DFT results

ZnGa2TeSe3 [P1] / r²SCAN+SOC / intrinsic Seebeck coefficient at 900 K: -498 μV/K